CdLaCuGa2 in I-4m2 by LAK → density of states within about 0.2 eV of the Fermi level 0.358 states/eV per atom
RhCu$_2$In in I$\bar{4}$m2, no. 119 by HISS → density of states within about 0.2 eV of the Fermi level 0.232 states/eV per atom, mean Fermi velocity 10.85 10⁵ m/s
V$_2$CO in I4$_1$/amd, no. 141, lattice fixed to that of Ti$_2$CO by DFT (PBEsol) → density of states within about 0.2 eV of the Fermi level 0.944 states/eV per atom
HfCuAl$_2$ in P4/mmm, no. 123 by HSE06 hybrid DFT → density of states within about 0.2 eV of the Fermi level 0.270 states/eV per atom, mean Fermi velocity 7.920 10⁵ m/s, shear modulus (Hill average) 78.46 GPa, Young's modulus (Hill average) 192.5 GPa, elastic constant C11 199.0 GPa, elastic constant C12 84.43 GPa
HfAu$_4$Hg in C2/m, no. 12 by DFT (PBEsol) → density of states within about 0.2 eV of the Fermi level 0.331 states/eV per atom
ordered Sn$_{0.6}$Si$_{0.4}$ in Imm2, no. 44 by DFT (PBEsol) → density of states within about 0.2 eV of the Fermi level 0.077 states/eV per atom
Cr2FeGaN in P4/mmm by DFT (PBEsol) → density of states within about 0.2 eV of the Fermi level 0.824 states/eV per atom, spin polarisation near the Fermi level -3.12 %, shear modulus (Hill average) 129.3 GPa, Young's modulus (Hill average) 330.1 GPa, elastic constant C11 504.7 GPa, elastic constant C12 116.2 GPa
RuS$_2$ in P6$_3$/mmc, no. 194 by rev-vdW-DF2 → density of states within about 0.2 eV of the Fermi level 0.947 states/eV per atom, shear modulus (Hill average) 22.34 GPa, Young's modulus (Hill average) 59.12 GPa, energy relative to the pyrite structure 467.5 meV/atom, Poisson's ratio (Hill average) 0.323
Zr$_3$Ir$_2$Cu in P4/mmm, no. 123, lattice fixed to that of Zr$_3$Co$_2$Cu by vdW-DF-cx → density of states within about 0.2 eV of the Fermi level 0.727 states/eV per atom
PtCo3Al4 in P4/mmm by DFT (PBEsol) → density of states within about 0.2 eV of the Fermi level 0.341 states/eV per atom
Y$_2$C electride in R$\bar{3}$m, no. 166, [0001]–[11$\bar{2}$0] shear strain: +3.6% by BEEF-vdW → density of states within about 0.2 eV of the Fermi level 0.896 states/eV per atom, mean Fermi velocity 2.120 10⁵ m/s, energy relative to the unstrained cell 1.297 meV/atom, shear stress 0.508 GPa
Ti$_5$MoMn$_6$, film with its surfaces parallel to the (001) planes, ~12 Å slab cut parallel to {110} of the cubic parent structure, with Zr occupying the outermost Ti sites by r2SCAN meta-GGA (remark: doubtful) → density of states within about 0.2 eV of the Fermi level 0.576 states/eV per atom, spin polarisation near the Fermi level -44.85 %, largest spin moment on one atom 2.879 μB